Simulation summary

## PtSe (R3̄m, No. 166)
r²SCAN+rVV10 results
volume of the unit cell (hexagonal axes, Z = 6): 235.7 Å³
volume per atom: 19.64 Å³

## Ca₂SrTi₂O₇ (I4/mmm, No. 139)
MACE-MPA-0 (machine-learned potential) results
volume of the unit cell (24 atoms): 301.6 Å³
volume per atom: 12.56 Å³

## CsNaCeSe₃ (P2₁/m, No. 11)
r²SCAN+rVV10 results
volume of the unit cell: 399.4 Å³
number of atoms in the cell: 12

## Mg₄GaSn₅ (P4/mmm, No. 123)
r²SCAN+D3(BJ)-ATM results
volume of the unit cell: 230.0 Å³
number of atoms in the cell: 10
volume per atom: 23.00 Å³

## SnMoO₅ (P1̄, No. 2)
r²SCAN+rVV10 results
volume of the unit cell (Z = 10): 848.4 Å³

## HfWO₄ (Pc, No. 7)
PBE results
volume of the unit cell (Z = 2): 133.7 Å³

## LuTaSe₄ (P2/c, No. 13)
PBEsol results
volume of the unit cell: 283.4 Å³
number of formula units Z: 2

## Ca₂YGe₂Si₂ (P4₂/nmc, No. 137)
r2SCAN results
volume of the unit cell (Z = 2): 310.2 Å³

## Mo2IrCo (I4/mmm)
PBEsol results
volume of the unit cell: 108.6 Å³
number of formula units Z: 2
volume per atom: 13.58 Å³

## Na₂OsSbO₆ (P2₁/c, No. 14)
r2SCAN results
volume of the unit cell (20 atoms): 221.0 Å³

## Sn₉Si₇ (Pm, No. 6)
WC results
volume of the unit cell: 451.6 Å³
number of formula units Z: 1

## Zn3(PO4)2 (P-1)
r2SCAN results
volume of the unit cell: 145.3 Å³
number of atoms in the cell: 13